DFT results

- Ac2GaO6Rh (R-3): DFT-r2SCAN ΔE_f -2.66 eV per atom
- ClCsO6Sb4 (P6/mmm): rev-vdW-DF2 ΔE_f -1.45 eV per atom
- lithium fluoride (Fm-3m): DFT-r2SCAN ΔE_f -3.18 eV per atom [experimental value: formation enthalpy -611.7 kJ/mol (298 K)]
- Pt3Sb (Pm-3m): DFT-r2SCAN ΔE_f -0.09 eV per atom
- B2Co2Zr (I4/mmm): DFT-r2SCAN ΔE_f -0.61 eV per atom
- AlInTe3 (C2/m): vdW-DF3-opt2 ΔE_f -0.28 eV per atom
- O6SnTi2 (C2): DFT-PBEsol (remark: doubtful: it includes the strain energy of another functional's geometry) ΔE_f -2.44 eV per atom
- HNaO4SiZn (P2_12_12_1): DFT-r2SCAN ΔE_f -2.16 eV per atom
- BaMn2O8 (Fddd), no spin: r2SCAN+U ΔE_f -1.43 eV per atom
- CsDyO8S2 (P-3m1): DFT-r2SCAN ΔE_f -2.27 eV per atom
- Li2BaSiSe4 (Ama2): HSEsol ΔE_f -1.38 eV per atom
- Br3Cl (Pmmn): r2SCAN+rVV10 ΔE_f -0.07 eV per atom